Computed values

Calculations on Pd5Ca4Sr in P4/mmm with r2SCAN yield an energy above the hull (EAH) of 29 meV atom⁻¹, an E_coh of 3.69 eV/atom, a N(EF) of 0.33 per eV per atom, an unrenormalised electronic heat capacity coefficient of 7.7 mJ/(mol K²) and a mass density of 5.82 g/cc.

With r2SCAN, we obtain for UPdPb2S5 in Cmc21 an energy above the hull (EAH) of 99 meV atom⁻¹, an E_coh of 4.24 eV/atom, a N(EF) of 0.21 per eV per atom, an unrenormalised electronic heat capacity coefficient of 4.32 mJ/(mol K²) and a mass density of 6.96 g/cc.

With r2SCAN, we obtain for stannite SnCdCu2Se4 in I-42m an energy above the hull (EAH) of 7 meV atom⁻¹, an E_coh of 3.23 eV/atom, a N(EF) of 0.004 per eV per atom, an unrenormalised electronic heat capacity coefficient of 0.072 mJ/(mol K²), a mass density of 5.70 g/cc and a formation energy per atom including spin-orbit coupling of -0.449 eV/atom. In experiments on SnCdCu2Se4 (I-42m), the density is 5.75 g/cm³ (tetragonal, experimental).

With r2SCAN, we obtain for CoBiSe in Pmn21 an energy above the hull (EAH) of 98 meV atom⁻¹, an E_coh of 3.32 eV/atom, a N(EF) of 0.18 per eV per atom, an unrenormalised electronic heat capacity coefficient of 1.26 mJ/(mol K²), a mass density of 9.61 g/cc and a formation energy per atom including spin-orbit coupling of -0.113 eV/atom.

With r2SCAN, we obtain for Pt2PdNi2 in C2/m an energy above the hull (EAH) of 49 meV atom⁻¹, an E_coh of 5.01 eV/atom, a N(EF) of 0.89 per eV per atom, an unrenormalised electronic heat capacity coefficient of 10.55 mJ/(mol K²), a mass density of 15.01 g/cc and a formation energy per atom including spin-orbit coupling of -0.055 eV/atom.

With r2SCAN, we obtain for RhNiMg4 in P4/mmm an energy above the hull (EAH) of 28 meV atom⁻¹, an E_coh of 3.07 eV/atom, a N(EF) of 0.35 per eV per atom, an unrenormalised electronic heat capacity coefficient of 4.98 mJ/(mol K²) and a mass density of 4.28 g/cc.

Calculations on FeNb2Hf in Cmcm with r2SCAN yield an energy above the hull (EAH) of 149 meV atom⁻¹, an E_coh of 5.92 eV/atom, a N(EF) of 0.91 per eV per atom, an unrenormalised electronic heat capacity coefficient of 8.56 mJ/(mol K²), a mass density of 10.06 g/cc and a formation energy per atom including spin-orbit coupling of 0.049 eV/atom.

With r2SCAN, we obtain for Mo2CaB6 in Immm an energy above the hull (EAH) of 77 meV atom⁻¹, an E_coh of 6.03 eV/atom, a N(EF) of 0.33 per eV per atom, an unrenormalised electronic heat capacity coefficient of 7.02 mJ/(mol K²) and a mass density of 5.27 g/cc.

Calculations on Sc3Au4Al7 in C2/m with r2SCAN yield an energy above the hull (EAH) of 7 meV atom⁻¹, an E_coh of 4.30 eV/atom, a N(EF) of 0.32 per eV per atom, an unrenormalised electronic heat capacity coefficient of 10.4 mJ/(mol K²), a mass density of 7.43 g/cc and a formation energy per atom including spin-orbit coupling of -0.693 eV/atom.

With r2SCAN, we obtain for Sc9C2Bi3 in P-3m1 an energy above the hull (EAH) of 40 meV atom⁻¹, an E_coh of 4.81 eV/atom, a N(EF) of 0.72 per eV per atom, an unrenormalised electronic heat capacity coefficient of 23.7 mJ/(mol K²), a mass density of 6.15 g/cc and a formation energy per atom including spin-orbit coupling of -0.622 eV/atom.

Calculations on NiSbTe in Pmn21 with r2SCAN yield an energy above the hull (EAH) of 23 meV atom⁻¹, an E_coh of 3.37 eV/atom, a N(EF) of 0.58 per eV per atom, an unrenormalised electronic heat capacity coefficient of 4.08 mJ/(mol K²), a mass density of 7.74 g/cc and a formation energy per atom including spin-orbit coupling of -0.206 eV/atom.

With r2SCAN, we obtain for Ni12Fe3Mo in P4/mmm an energy above the hull (EAH) of 34 meV atom⁻¹, an E_coh of 4.79 eV/atom, a N(EF) of 0.69 per eV per atom, an unrenormalised electronic heat capacity coefficient of 25.9 mJ/(mol K²) and a mass density of 9.09 g/cc.

With r2SCAN, we obtain for Ba6RhPtAu in P-31c an energy above the hull (EAH) of 10 meV atom⁻¹, an E_coh of 3.48 eV/atom, a N(EF) of 0.57 per eV per atom, an unrenormalised electronic heat capacity coefficient of 12.15 mJ/(mol K²), a mass density of 5.48 g/cc and a formation energy per atom including spin-orbit coupling of -0.486 eV/atom.

Calculations on InCo5Se8 in C2/m with r2SCAN yield an energy above the hull (EAH) of 102 meV atom⁻¹, an E_coh of 3.60 eV/atom, a N(EF) of 0.15 per eV per atom, an unrenormalised electronic heat capacity coefficient of 4.9 mJ/(mol K²) and a mass density of 6.64 g/cc.

Calculations on In3RhBa in Pnma with r2SCAN yield an energy above the hull (EAH) of 57 meV atom⁻¹, an E_coh of 3.48 eV/atom, a N(EF) of 0.54 per eV per atom, an unrenormalised electronic heat capacity coefficient of 6.35 mJ/(mol K²) and a mass density of 7.51 g/cc.

Calculations on CoLa2GeN in P21/m with r2SCAN yield an energy above the hull (EAH) of 90 meV atom⁻¹, an E_coh of 5.15 eV/atom, a N(EF) of 0.52 per eV per atom, an unrenormalised electronic heat capacity coefficient of 6.10 mJ/(mol K²) and a mass density of 6.70 g/cc.